compound & space group & functional & isotropically averaged hole mobility (T = 300 K) [cm² V⁻¹ s⁻¹] \\
\hline
BiRhYLi & No. 216 & PBEsol on HSE06 bands + SOC & 253.0 \\